{"formula": "ordered Mo0.25W0.75", "sg": "Fm-3m, cubic", "xc": "PBEsol+DMFT", "electronic heat capacity coefficient γ [mJ/(mol K²)]": 1.227}
{"formula": "ZnAuNi2", "sg": "I4/mmm, tetragonal", "xc": "PBEsol+DMFT", "electronic heat capacity coefficient γ [mJ/(mol K²)]": 11.840}
{"formula": "LaRh2B2C", "sg": "I4/mmm", "xc": "PBEsol+DMFT", "electronic heat capacity coefficient γ [mJ/(mol K²)]": 4.680}
{"formula": "CoPdN3", "sg": "R3c", "xc": "PBEsol+DMFT", "electronic heat capacity coefficient γ [mJ/(mol K²)]": 5.650}
{"formula": "AlAuTi", "sg": "Immm, orthorhombic", "xc": "PBEsol+DMFT", "electronic heat capacity coefficient γ [mJ/(mol K²)]": 8.040}
{"formula": "CrTi3Si4", "sg": "R-3m, rhombohedral", "xc": "PBEsol+DMFT", "electronic heat capacity coefficient γ [mJ/(mol K²)]": 14.200}
{"formula": "NiPt4Co4(100) slab", "sg": "I4/mmm, tetragonal", "case": "7.9 Å thick", "xc": "PBEsol+DMFT", "electronic heat capacity coefficient γ [mJ/(mol K²)]": 190.35}
{"formula": "AlCo3Hf2", "sg": "Cmmm, orthorhombic", "xc": "PBEsol+DMFT", "electronic heat capacity coefficient γ [mJ/(mol K²)]": 24.516}
{"formula": "CoSe2(001) slab", "sg": "C2/m, monoclinic", "case": "8.0 Å thick", "xc": "PBEsol+DMFT", "electronic heat capacity coefficient γ [mJ/(mol K²)]": 3.558}
{"formula": "RuSr3S6", "sg": "R-3c, rhombohedral", "xc": "PBEsol+DMFT", "electronic heat capacity coefficient γ [mJ/(mol K²)]": 9.17}
{"formula": "Al2CuCo3", "sg": "P4mm, tetragonal", "case": "+1.5% (001) biaxial strain", "xc": "PBEsol+DMFT", "electronic heat capacity coefficient γ [mJ/(mol K²)]": 44.874}
{"formula": "CrB", "sg": "Cmcm, orthorhombic", "xc": "PBEsol+DMFT", "electronic heat capacity coefficient γ [mJ/(mol K²)]": 4.094}
{"formula": "Al6Fe5", "sg": "Immm, orthorhombic", "case": "+1% biaxial strain in (010), no Poisson relaxation", "xc": "PBEsol+DMFT", "electronic heat capacity coefficient γ [mJ/(mol K²)]": 122.0}
{"formula": "Co3Hf2Ge", "sg": "P6_3/mmc, hexagonal", "xc": "PBEsol+DMFT", "electronic heat capacity coefficient γ [mJ/(mol K²)]": 13.086}
{"formula": "CoTi3Hf3SeS", "sg": "P-6, hexagonal", "case": "+1.6% biaxial strain in (0001), no Poisson relaxation", "xc": "PBEsol+DMFT", "electronic heat capacity coefficient γ [mJ/(mol K²)]": 15.804}
{"formula": "CoPd", "sg": "R-3m", "xc": "PBEsol+DMFT", "electronic heat capacity coefficient γ [mJ/(mol K²)]": 42.40}
{"formula": "CuTiSc", "sg": "P-62m, hexagonal", "xc": "PBEsol+DMFT", "electronic heat capacity coefficient γ [mJ/(mol K²)]": 15.507}
{"formula": "NiLa5Te2(100) slab", "sg": "Pbam, orthorhombic", "case": "8.1 Å thick", "xc": "PBEsol+DMFT", "electronic heat capacity coefficient γ [mJ/(mol K²)]": 27.216}
{"formula": "Co8Rh", "sg": "I4/mmm, tetragonal", "xc": "PBEsol+DMFT", "electronic heat capacity coefficient γ [mJ/(mol K²)]": 96.66}
{"formula": "Fe2YGeP(100) slab", "sg": "I4mm, tetragonal", "case": "7.7 Å thick", "xc": "PBEsol+DMFT", "electronic heat capacity coefficient γ [mJ/(mol K²)]": 32.470}
{"formula": "Co5Al4", "sg": "I4/mmm, tetragonal", "xc": "PBEsol+DMFT", "electronic heat capacity coefficient γ [mJ/(mol K²)]": 54.603}
{"formula": "AlCo2Lu2", "sg": "Immm, orthorhombic", "xc": "PBEsol+DMFT", "electronic heat capacity coefficient γ [mJ/(mol K²)]": 11.735}
{"formula": "Ni2YMgSi2(10-10) slab", "sg": "P-3m1, trigonal", "case": "7.0 Å thick", "xc": "PBEsol+DMFT", "electronic heat capacity coefficient γ [mJ/(mol K²)]": 8.400}
{"formula": "Y3CoZn2", "sg": "P4/mmm", "xc": "PBEsol+DMFT", "electronic heat capacity coefficient γ [mJ/(mol K²)]": 18.558}
{"formula": "Sb4CuNiC2S4", "sg": "Cm, monoclinic", "xc": "PBEsol+DMFT", "electronic heat capacity coefficient γ [mJ/(mol K²)]": 13.70}
{"formula": "NiIrW2", "sg": "Pmm2, orthorhombic", "xc": "PBEsol+DMFT", "electronic heat capacity coefficient γ [mJ/(mol K²)]": 6.548}
{"formula": "CoRu3MoTi3", "sg": "P4mm, tetragonal", "case": "+1% (100) biaxial strain", "xc": "PBEsol+DMFT", "electronic heat capacity coefficient γ [mJ/(mol K²)]": 33.640}
{"formula": "PtIrTiMg", "sg": "I-4m2, tetragonal", "xc": "PBEsol+DMFT", "electronic heat capacity coefficient γ [mJ/(mol K²)]": 2.952}
{"formula": "CoTaSi", "sg": "P4_2/mmc, tetragonal", "xc": "PBEsol+DMFT", "electronic heat capacity coefficient γ [mJ/(mol K²)]": 5.727}
{"formula": "NiCo3AlTa", "sg": "R3m, rhombohedral", "xc": "PBEsol+DMFT", "electronic heat capacity coefficient γ [mJ/(mol K²)]": 27.720}
{"formula": "RuGeSi(001) slab", "sg": "P4/nmm, tetragonal", "case": "5.4 Å thick", "xc": "PBEsol+DMFT", "electronic heat capacity coefficient γ [mJ/(mol K²)]": 5.121}
{"formula": "PtCoLa", "sg": "Imma, orthorhombic", "xc": "PBEsol+DMFT", "electronic heat capacity coefficient γ [mJ/(mol K²)]": 16.026}